Within r²SCAN, the Ta-Fe-Ni compound TaFe4Ni15 [P4/mmm, #123] is found to have a volume per atom of 11.1 Å3/atom. Within HSE, cesium sodium cadmium fluoride (Cs3NaCd2F9) [P-3m1, #164] is found to have a magnitude of the largest Cd magnetic moment within atomic spheres of 0.11 μB and a magnitude of the largest F magnetic moment within atomic spheres of 0.11 μB. Within r²SCAN, Na3Zn2O4 [Pnnm] is found to have a distance between the nearest zinc and oxygen atoms of 1.94 Å and a distance between the nearest sodium and oxygen atoms of 2.31 Å. scandium cobalt copper silicide (ScCoCuSi2) [I-4m2, #119] was studied in r²SCAN, where its imaginary dielectric function ε2 (interband only) at 3 eV equals 14 and its imaginary dielectric function ε2 (interband only) at 5 eV equals 9.7.